First-principles data

With RPBE, we obtain for BaMnO3 in P63mc a cell volume (10 atoms) of 145.7 Å³. Calculations on ZnAgAu5 in P4/mmm with PET-OMAD-S (machine-learned potential) yield a cell volume (7 atoms) of 120.6 Å³ and a volume per atom of 17.23 Å³. With GGA-PBE, we obtain for TiNbHfO6 in Imm2 a cell volume (18 atoms) of 185.9 Å³. With r²SCAN+rVV10, we obtain for Th2HgTe in Fm-3m a cell volume (16 atoms) of 448.6 Å³ and a volume per atom of 28.04 Å³. Calculations on Cd3PCl3 in Pm with HSE yield a cell volume of 221.4 Å³ and a number of atoms in the cell of 7. With MACE-MPA-0 (machine-learned potential), we obtain for ZnV4C3 in P63/mmc a cell volume of 168.4 Å³ and a number of formula units Z of 2. With r²SCAN, we obtain for CsSbSe2 in P21/c a cell volume (32 atoms) of 1223 Å³ and a volume per atom of 38.21 Å³. With PBEsol+D3(BJ), we obtain for GaAlNP in R3m a cell volume (hexagonal axes) of 178.8 Å³ and a number of atoms in the cell of 12. Calculations on caesium hexafluorobismuthate in R-3m with GGA-PBE yield a cell volume (hexagonal axes) of 522.0 Å³, a number of atoms in the cell of 24 and a volume per atom of 21.75 Å³. Calculations on Mg2SeS in P-4m2 with r²SCAN yield a cell volume of 97.27 Å³, a number of formula units Z of 1 and a volume per atom of 24.32 Å³. Calculations on sodium triborate in P21/c with revPBE+D3 yield a cell volume (Z = 12) of 1219 Å³ and a volume per atom of 11.29 Å³. With GGA-PBEsol, we obtain for SnInCu2Ba in I-4m2 a cell volume of 227.7 Å³ and a number of atoms in the cell of 10.